ordered Ta0.5Nb0.5O2 (space group C2/m, no. 12), Co interstitial (Co_i)
functional: the study of a defect (r2SCAN, against HSE06's band edges)
defect formation energy (DFE) with E_F at the center of the band gap, under defect-favoring growth conditions: 3.10 eV
ΔE_f of the interstitial (E_F at mid-gap, μ of the pure element): 3.10 eV

orthorhombic AgInS2, substitutional Ni on the In site (Ni_In)
functional: the study of a defect (r2SCAN, against HSE06's band edges)
defect formation energy (DFE) with E_F at the center of the band gap, under defect-favoring growth conditions: 0.86 eV

beta-ZnP2 (space group P21/c), interstitial Li
functional: the study of a defect (r2SCAN, against HSE06's band edges)
defect formation energy (DFE) with E_F at the center of the band gap, under defect-favoring growth conditions: 0.75 eV
ΔE_f of the interstitial (E_F at mid-gap, μ of the pure element): -0.38 eV

CaAl2O4 (space group P21/m, no. 11), Na interstitial (Na_i)
functional: the study of a defect (r2SCAN, against HSE06's band edges, with one trapped carrier's self-interaction removed)
defect formation energy (DFE) with E_F at the center of the band gap, under defect-favoring growth conditions: -0.07 eV
mid-gap formation enthalpy ΔH_f of the Na interstitial (Δμ_Na = 0 relative to the element): -0.26 eV

ordered ZnSe0.875S0.125 (space group F-43m, no. 216), substitutional Au on the Zn site (Au_Zn)
functional: the study of a defect (r2SCAN, against HSE06's band edges, with one trapped carrier's self-interaction removed)
defect formation energy (DFE) with E_F at the center of the band gap, under defect-favoring growth conditions: 0.86 eV
defect formation energy E_f (most stable site, E_F at mid-gap, growth conditions favoring the defect): 0.86 eV

Ca7SnN6 (space group Ibam, no. 72), substitutional Pt on the Sn site (Pt_Sn)
functional: the study of a defect (r2SCAN, against HSE06's band edges)
defect formation energy (DFE) with E_F at the center of the band gap, under defect-favoring growth conditions: 2.39 eV

Rb2TlAs2Cl9 (space group P-3m1, no. 164), substitutional S on the Cl site (S_Cl)
functional: the study of a defect (r2SCAN+rVV10, against HSE06's band edges, with one trapped carrier's self-interaction removed)
defect formation energy (DFE) with E_F at the center of the band gap, under defect-favoring growth conditions: 0.16 eV
acceptor-related photoluminescence band maximum ħω_max: 1.69 eV

Sc2Te3 (space group Fddd), interstitial Mg
functional: the study of a defect (r2SCAN+rVV10, against HSE06's band edges)
defect formation energy (DFE) with E_F at the center of the band gap, under defect-favoring growth conditions: -0.09 eV
ΔE_f of the interstitial (E_F at mid-gap, μ of the pure element): -0.89 eV

Ag2Zn(CO3)2 (space group R-3, no. 148), substitutional P on the O site (P_O)
functional: the study of a defect (r2SCAN, against HSE06's band edges)
defect formation energy (DFE) with E_F at the center of the band gap, under defect-favoring growth conditions: 8.69 eV

Hg2CdTe2Se (space group Cmc21), interstitial Br
functional: the study of a defect (r2SCAN+rVV10, against HSE06's band edges)
defect formation energy (DFE) with E_F at the center of the band gap, under defect-favoring growth conditions: 1.21 eV
ΔE_f of the interstitial (E_F at mid-gap, μ of the pure element): 0.13 eV

Bi12GeO20 (space group I23, no. 197), Na interstitial (Na_i)
functional: the study of a defect (r2SCAN, against HSE06's band edges, with one trapped carrier's self-interaction removed)
defect formation energy (DFE) with E_F at the center of the band gap, under defect-favoring growth conditions: 1.04 eV
ΔE_f of the interstitial (E_F at mid-gap, μ of the pure element): -0.57 eV

chalcopyrite ZnGeSb2, Al interstitial (Al_i)
functional: the study of a defect (r2SCAN, against HSE06's band edges)
defect formation energy (DFE) with E_F at the center of the band gap, under defect-favoring growth conditions: 2.36 eV
ΔE_f of the interstitial (E_F at mid-gap, μ of the pure element): 1.97 eV